DFT results

| Compound | Symmetry | System | Functional | Remark | Result |
|---|---|---|---|---|---|
| Pm-3m SrTiO3(110) covered by P6222 NbSi2(10-10) | - | - | r2SCAN+rVV10 | this method failed a lab check: work of separation | interfacial work of separation 1.76 J/m2 |
| BAlAs2 | Pmm2, orthorhombic | biaxially strained by -1.5% in the (001) plane | PET-OMat-S+D3(BJ) (machine-learned potential) | - | minimum optical phonon frequency ω_min at the Γ point (imaginary modes negative) 53.42 1/cm |
| F-43m GaSb(110) on F-43m AlSb(110) | - | - | r2SCAN+rVV10 | - | interfacial work of separation 1.44 J/m2; minimum distance across the interface 2.65 Å; interface dipole potential step 0.03 eV |
| BaRh2Ge4S6 | Pbca | - | r2SCAN shifted to the HSE06 gap | - | calculated absorption onset relative to the band gap 0.00 eV; energy at which direct absorption first reaches 10 per micrometre 2.40 eV; α_dir(589 nm) 3.4 per μm; ideal solar conversion efficiency of a 0.5 micron thick PV cell without phonon-assisted absorption 21.3 % |
| V2FePt9 | P4/mmm | - | DFT-r2SCAN | - | cell volume per atom 14.8 A^3/atom |
| BaZnGaF7 | P21/c | self-trapped electron | DFT-r2SCAN | - | EST 0.76 eV; level position below the CBM 3.56 eV; distortion energy E_dist 2.80 eV |
| YGaF6 | R-3, rhombohedral | - | DFT (LDA) | - | enthalpy of formation -3.57 eV atom⁻¹ |
| Cu2InGaTe2Se2 | C2, monoclinic | - | r2SCAN+rVV10 and r2SCAN | signs depend on the cell's orientation | piezoelectric polarisation per unit strain, e34 -0.01 C m⁻²; piezoelectric polarisation per unit strain, e36 0.01 C m⁻² |